PBEsol run on cubic lithium sulphide finished: unit cell volume = 180.9 Å³, number of atoms in the cell = 12
r²SCAN run on HfMnRuRh in F4̄3m, cubic finished: cell volume = 247.1 Å³, number of formula units Z = 4, volume per atom = 15.45 Å³
PBEsol run on CdSnSeTe in P3m1, trigonal finished: volume of the unit cell = 129.9 Å³, number of atoms in the cell = 4
PBEsol run on BaAg4As2 in R-3m finished: unit cell volume (hexagonal axes, 21 atoms) = 444.6 Å³